Calculated properties

Compound & Symmetry & Method & Result \\
\hline
Sr2Co(SeO3)3 & P-1 & r2SCAN+U & averaged Sr self-IFC 99 N/m; averaged Co self-IFC 156 N/m; averaged Se self-IFC 568 N/m; averaged O self-IFC 220 N/m \\
potassium palladium carbide (K$_2$PdC$_2$) & P$\bar{3}$m1 & r2SCAN & averaged K self-IFC 30 N/m; averaged Pd self-IFC 170 N/m; averaged C self-IFC 494 N/m \\
C10H18N2O6Zn2 & P21/c & r2SCAN+rVV10 & averaged N self-IFC 656 N/m; averaged H self-IFC 229 N/m; averaged Zn self-IFC 201 N/m; averaged C self-IFC 829 N/m; averaged O self-IFC 403 N/m \\